DFT-r2SCAN predicts that K2Pb2O3 (space group I213) has a conduction-band effective mass of 0.51 m_e.
DFT-r2SCAN gives Sr2TlIn (space group Fm-3m) a crystal density of 6.05 g/cm^3, an energy above the convex hull of competing phases of 5 meV/atom, a crystal binding energy relative to isolated atoms of 2.55 eV per atom and an electronic DOS g(E_F) of 0.14 per eV per atom.